First-principles data

At the r2SCAN level, Ni3Ge4 (C2/m) shows a resistivity at 300 K of a square wire 8 nm wide in r2SCAN, with any correction for spin-orbit coupling of 25.7 μΩ cm, a Drude lifetime of the electrons at 300 K of 10.0 fs, a phonon-limited resistivity at 77 K by Ziman's formula in r2SCAN, with any correction for spin-orbit coupling of 3.67 μΩ cm, a plasma energy in r2SCAN of 4.63 eV, a rise of the phonon-limited resistivity with temperature at 300 K in r2SCAN, with any correction for spin-orbit coupling of 0.361 % per K and a ratio of the highest to the lowest resistivity by direction in r2SCAN, with any correction for spin-orbit coupling of 2.73.